Calculated properties

compound  space group  system  functional  remark  result
triclinic La2BiO5  P1, triclinic  neutral O vacancy defect (v_{O}) (site 4 of 5), supercell size: 32 atoms  PBEsol0  -  theoretical widest gap near the Fermi level 3.172 eV; theoretical gap between filled and empty levels 3.172 eV
cubic K3AlF6  -  -  r2SCAN meta-GGA  -  energy above hull 18 meV/atom; cohesive energy 4.56 eV/atom; density 2.75 g/cm³
CaPd2Sn  Pmmn  -  r2SCAN meta-GGA  -  elastic constant (C44) 4.5 GPa; elastic constant (C55) 20.9 GPa; elastic constant (C66) 38.6 GPa
Pd3TeS2Se3  P3m1  -  r2SCAN+D3(BJ)  -  density of states within about 0.2 eV of the Fermi level 0.414 states/eV per atom
rhombohedral LiPuF6  R-3, rhombohedral  -  r2SCAN+U  -  mean Bader charge (Li) 0.93 e; mean Bader charge (Pu) 3.00 e; mean Bader charge (F) -0.65 e
rhombohedral NiPtF6  R-3, rhombohedral  -  r2SCAN+U  -  mean phonon frequency (Ni) 230 cm-1; mean phonon frequency (Pt) 199 cm-1; mean phonon frequency (F) 347 cm-1
TmMn12  I-4m2  (110) surface, ending in TmMn2 over 2 Mn  r2SCAN meta-GGA  -  work function 3.60 eV
SrCaYBiO6  P-1  -  r2SCAN meta-GGA  -  elastic constant (C11) 211 GPa; elastic constant (C12) 103 GPa; elastic constant (C13) 77.2 GPa; elastic constant (C22) 237 GPa; elastic constant (C23) 77.5 GPa; elastic constant (C33) 227 GPa
Pm-3m LaSn3(111) on P-3m1 Ag2BaS2(0001)  -  -  r2SCAN+rVV10  -  shortest distance across 2.77 Å; interface dipole -0.33 eV
cubic NaSrHgBi  F-43m, cubic  -  HSE03  -  theoretical smallest direct gap 0.516 eV; hole mass (harmonic mean over directions) 0.244 m_e
rock-salt BaO  Fm-3m, cubic  -  diffusion Monte Carlo on cohesion (with LDA's fixed nodes, against r2SCAN)  -  correction by diffusion Monte Carlo to the cohesive energy -0.19 eV per atom
(0001)-oriented trigonal AgSbTeO6 surface  P-31c, trigonal  a half-occupied layer of Ag termination above 3 O  r2SCAN meta-GGA  -  surface energy 0.35 J/m2
(110)-oriented tetragonal NiGa5 surface  I4/mcm, tetragonal  spin-paired calculation  GGA-PBEsol  -  surface energy 0.84 J/m2
monoclinic K2FeF6  C2/m, monoclinic  -  r2SCAN+U  -  field gradient Vzz (K) -0.40 ×10²¹ V/m²; field gradient's asymmetry (K) 0.24; quadrupole coupling size (K) 0.588 MHz; highest NQR line (K) 0.297 MHz; field gradient Vzz (Fe) -7.71 ×10²¹ V/m²; field gradient's asymmetry (Fe) 0.17
tetragonal URu2Pt  P4/mmm, tetragonal  -  r2SCAN meta-GGA  -  bulk modulus 253 GPa
NiAl(110)/rutile-type RuO2(110)  -  -  r2SCAN+rVV10  -  spacing 1.10 Å
LiCaRuGa3  R3m  -1.5% biaxial strain in the (0001) plane  HSE06 hybrid DFT  without LO-TO splitting  highest zone-center phonon frequency 351 cm-1
trigonal TiTaVC3  P3m1, trigonal  -  r2SCAN meta-GGA  -  formation energy -0.74 eV/atom
ScSi on Si(110), with segregated Se  -  -  r2SCAN with HSE06 band edges  this method failed its lab check  electron barrier 0.35 eV; hole barrier 0.77 eV
CoU2S5  C2/c  at 300 K  r2SCAN meta-GGA  -  frequency below which heat is carried in 100 nm grains (50%) 41 cm-1; frequency below which heat is carried in 100 nm grains (90%) 188 cm-1
orthorhombic Ba2PdAuIn4  Amm2, orthorhombic  -  r2SCAN meta-GGA  -  states at the Fermi level per eV per atom of its element (Ba 5d) 0.52; states at the Fermi level per eV per atom of its element (Pd 4d) 0.20; states at the Fermi level per eV per atom of its element (Au 5d) 0.088; states at the Fermi level per eV per atom of its element (In 5s) 0.076; states at the Fermi level per eV per atom of its element (In 5p) 0.54
monoclinic C5H12BaCl2O11P2  C2/m, monoclinic  -  r2SCAN+rVV10  -  theoretical layer band gap 4.84 eV; theoretical layer least direct gap 4.85 eV
tetragonal ordered Mg0.5Zn0.5O  I41/amd, tetragonal  at the lattice parameters of MgNiO2  GGA-PBEsol  -  lowest optical phonon at the zone centre (negative if imaginary) 163.6 cm⁻¹
orthorhombic Ca5In6  Immm, orthorhombic  -  r2SCAN meta-GGA  -  absorption of a small sphere in water (400 to 700 nm) 26 μm²/μm³; absorption of a small sphere in water (700 to 1350 nm) 4.9 μm²/μm³
tetragonal Zr2TiInC  P4/mmm, tetragonal  -  r2SCAN meta-GGA  -  nearest neighbours (Ti–C) 2.10 Å; nearest neighbours (Zr–C) 2.30 Å; nearest neighbours (Zr–In) 3.12 Å
triclinic Ag3Mn(PO4)2  P-1, triclinic  -  HSE06 hybrid DFT  -  theoretical band gap 2.69 eV
(110)-oriented monoclinic AgNi(CO3)2 surface  C2/c, monoclinic  a half-occupied layer of O termination above a half-occupied layer of O and C, from the bulk band edges  HSE06 hybrid DFT  -  surface ionization energy 7.96 eV
(121)-oriented orthorhombic Ni3B surface  Pnma, orthorhombic  spin-paired calculation  r2SCAN+rVV10  -  surface energy 2.97 J/m2
PuPtHg  Cmcm  -  r2SCAN meta-GGA  -  volume 23.1 Å³/atom
(100)-oriented monoclinic IrRh2Co4 surface  C2/m, monoclinic  12.7 Å slab  r2SCAN meta-GGA  -  work function 4.60 eV
orthorhombic ZrCoGe  Pnma, orthorhombic  -  GGA-PBEsol  -  formation energy -0.79 eV/atom
hexagonal Ga(IO3)3  P63, hexagonal  -  r2SCAN meta-GGA  -  gap slope with pressure -45.7 meV/GPa; theoretical gap slope with log volume 1.58 eV; theoretical least direct gap slope with log volume 1.58 eV; hydrostatic bulk modulus 34.6 GPa